First-principles data

C14H20CoN10O8 (space group P-1) by r2SCAN+rVV10 -> average Bader charge of Co 1.47 e, average Bader charge of C 1.00 e, average Bader charge of O -1.28 e, average Bader charge of N -1.31 e, average Bader charge of H 0.40 e
Co2NpBr8 (space group C2/m) by r2SCAN+U+rVV10 -> distance between the nearest cobalt and bromine atoms 2.31 Å, distance between the nearest neptunium and bromine atoms 2.78 Å
Zr4PdAu (space group Cmmm) by DFT-r2SCAN -> 4d-projected electron count per Zr site in the occupied bands 3.0, barycentre of the filled part of the Zr 4d band referenced to the Fermi energy -1.54 eV, 4d-projected electron count per Pd site in the occupied bands 9.3, barycentre of the filled part of the Pd 4d band referenced to the Fermi energy -3.35 eV, 5d-projected electron count per Au site in the occupied bands 9.5, barycentre of the filled part of the Au 5d band referenced to the Fermi energy -5.35 eV
CmZn3As3 (space group R-3) by DFT-r2SCAN -> splitting between the top valence band and the next same-spin band 0.00 eV